DFT results

[r²SCAN+D4] C4S2F12 in P21/c, (11-2)-oriented surface: E_surf = 0.10 J m-2
[r2SCAN meta-GGA] Ra3Hf2O7 in I4/mmm: n-type DOS effective mass = 1.4 m_e, 300 K effective density of conduction-band states N_C = 4.4e+19 cm⁻³, energy separation between the two lowest conduction bands = 0.00 eV, hole effective mass = 2.0 m_e, m_dh* = 4.7 m_e, effective density of states at the valence band edge at 300 K = 2.5e+20 cm⁻³
[HSE06 hybrid DFT] wurtzite GaN in P63mc, P on N's site next to interstitial H: pair binding energy (positive = bound) for E_F at the VBM = -0.13 eV, pair binding energy (positive = bound) for E_F at midgap = 0.03 eV, pair binding energy (positive = bound) for E_F at the CBM = 0.35 eV, pair binding energy (positive = bound) for neutral defects = 0.03 eV
[r²SCAN with HSE06 band edges] MgCd2ZnO4 in Imma, substitutional F on the O site, 8h site at (0, 0.02, 0.26), under the most favorable growth conditions for the defect (remark: further charges may be stable): E_f(q = +1, E_F = E_VBM) = -1.55 eV, E_f(q = 0, E_F = E_VBM) = 0.36 eV
[MS0] Ca2Au3P in R-3m: electronic DOS in a window of about ±0.2 eV centered on the Fermi energy = 0.431 states/eV per atom
[HSE06 hybrid DFT] BaSrPdGa in R3m: lowest zone-center optical phonon frequency (negative if imaginary) = 50.22 cm⁻¹
[r²SCAN+U+rVV10] CuSb2Xe4F20 in I-4: saturation magnetisation μ_0M_s = 0.025 T
[r²SCAN+rVV10 and r²SCAN] W3Se2S4 in P-6m2: average energy of the polar longitudinal-optic modes = 33 meV
[r²SCAN+rVV10] YAgTe2 in Amm2: imaginary part of the interband dielectric function at 0.5 eV = 0.00, imaginary part of the interband dielectric function at 0.75 eV = 0.10, imaginary part of the interband dielectric function at 1 eV = 1.8, imaginary part of the interband dielectric function at 1.25 eV = 6.0, imaginary part of the interband dielectric function at 1.5 eV = 6.4, imaginary part of the interband dielectric function at 2 eV = 7.4
[HSE06 hybrid DFT] CsPaPuO6 in Imma: calculated smallest direct band-gap energy E_g,dir = 2.33 eV
[r²SCAN+U] MnSbO4 in Cmmm, temperature: 600 K: median v_g (heat carriers, highest-κ direction) = 4.3 km s⁻¹, median relaxation time of heat-carrying phonons along the highest-κ direction = 3.6 ps
[r²SCAN+rVV10 shifted to the HSE06 gap] C14H12N2O4SZn in P-1: index of refraction at 38° to the a-axis for a wavelength of 589 nm = 1.59, refractive index at 589 nm at 40° to the c axis = 2.00, n(589 nm) at 47° from the b axis = 2.19
[r2SCAN meta-GGA] Zr6RuTe2 in P-62m: λ_ep = 0.61, proportion of the total e-ph coupling strength λ carried by the three lowest-lying branches = 40 %, critical temperature for superconductivity = 2.0 K, anisotropic superconducting transition temperature = 2.4 K, critical temperature T_c estimated with McMillan's equation = 2.3 K, Tc (Allen-Dynes) = 2.4 K
[r²SCAN+rVV10] InSnSb2 in R-3m: R(450 nm) = 80 %, R(550 nm) = 80 %, R(633 nm) = 79 %, R(650 nm) = 80 %
[r2SCAN meta-GGA] Cu2MgCr4S8 in R-3m: dE_g/dP = 19.1 meV/GPa, calculated V(dE_g/dV) = -1.84 eV, slope of ln(magnetic moment) vs. ln(volume) = 0.45, K = 96.6 GPa
[r2SCAN meta-GGA] Fe4CoGe2 in R-3m (remark: metallic, and in good metals electrons carry most of the heat): PBEsol Wiedemann-Franz electronic thermal conductivity κ_el at 300 K = 37 W/m-K, B/G = 2.20, longitudinal wave velocity = 5.20 km s⁻¹, transverse elastic wave velocity v_t = 2.77 km s⁻¹, mean acoustic wave velocity = 3.09 km s⁻¹, Debye characteristic temperature = 400 K, minimum lattice contribution to the thermal conductivity = 1.1 W/m-K
[DFT (PBEsol)] 2H-YCuO2, +2.4% biaxial strain in (10-10), no Poisson relaxation: conduction-band effective mass = 0.70 m_e
[r²SCAN+U] AcFeTcO6 in P312: effective mass of electrons in the (001) plane = 3.3 m_e, c-axis electron effective mass = 29 m_e
[r2SCAN meta-GGA] ScIn2 in Cmmm: atomic volume = 22.6 Å3/atom
[PET-OMat-S (machine-learned potential)] Nb3CrMo4 in P4/mmm: elastic constant C44 = 50.55 GPa, polycrystalline Poisson's ratio ν (Hill average) = 0.361, polycrystalline longitudinal elastic wave velocity v_l = 5.838 km s⁻¹, polycrystalline transverse sound velocity = 2.722 km s⁻¹, Debye temperature from elastic constants = 360.9 K
[r²SCAN + spin-orbit coupling] Sr3Mn2Cu2P4 in P-3m1: magneto-crystalline anisotropy energy density K_MCA = -0.20 MJ/m³, E_MCA = -0.14 meV per magnetic atom
[HSE06 hybrid DFT] PbSnSSe in Cm, (010)-oriented surface, t_film = 18.8 Å: E_surf = 0.20 J m-2
[r²SCAN + spin-orbit coupling] DyCuPb in P63mc (remark: The undoped crystal's own electrons and holes change the coefficient by 10 μV/K or more up to 10²⁰ per cm³ at 300 K, up to 10²⁰ at 600 K and up to 10²¹ at 900 K, and the second set's often at heavier doping and lower temperature too. Those values, of which some even have their sign reversed, hang on the overlap, and on giving electrons and holes the same relaxation time. r2SCAN can close a real gap. In the DFT code and without spin-orbit coupling, HSE06 gives these bands no gap): undoped thermopower at 300 K with ∇T along a = -15 uV/K, undoped thermopower at 600 K with ∇T along a = -26 uV/K, undoped thermopower at 900 K with ∇T along a = -33 uV/K, intrinsic Seebeck coefficient along the c axis at 300 K = -20 uV/K, intrinsic Seebeck coefficient along the c axis at 600 K = -35 uV/K, intrinsic Seebeck coefficient along the c axis at 900 K = -41 uV/K
[HSE06 hybrid DFT] Cu2AlBS4 in I-4, Al 2p3/2 XPS peak: binding energy with respect to the top of the valence band = 73.41 eV